Computed values

Within r2SCAN, TiTa$_3$W$_4$ [Immm] is found to have a ρλ along the worst axis of 11.3 ×10⁻¹⁶ Ω m².
VFeIrPt [Pmmm] was studied in r2SCAN, where its ρλ along the worst axis equals 16.2 ×10⁻¹⁶ Ω m² and its degree of spin polarization of the current equals -37 %.